DFT results

| Crystal | Symmetry | Case | Functional | Electron work function [eV] |
|---|---|---|---|---|
| Sr3Ag2Al7 | R-3m | (10-11) surface, ending in Sr over Al, Sr and Ag | r2SCAN | 2.38 |